NiSc2O4 (space group Cmc21, No. 36) was studied in r²SCAN+U, where its unit cell volume equals 292.6 Å³ and its number of formula units Z equals 4.
BaVF4 (space group Cmcm, No. 63) was studied in r²SCAN+U, where its volume of the unit cell equals 365.0 Å³ and its number of formula units Z equals 4.
TiMoPtAl5 (space group Pmm2, No. 25) was studied in r²SCAN+rVV10, where its cell volume (Z = 1) equals 120.2 Å³.
SrZnSO5 (space group C2/c) was studied in r2SCAN meta-GGA, where its volume of the unit cell equals 351.7 Å³ and its number of atoms in the cell equals 32.